Within r2SCAN, Ti2NbC3 in Pnma is found to have a total spin moment per formula unit of 0.00 μB.
Within r2SCAN, TcSi15N31F in No. 146 (remark: the magnetic order is undecided) is found to have a total magnetic moment of 3.00 μB per formula unit.
Zr14Al3Ca2N19 in No. 160 was studied in r2SCAN, where its net magnetic moment equals 0.00 μB per formula unit.
TiHg in P4/mmm was studied in PBEsol, where its net magnetic moment equals 0.49 μB/formula unit.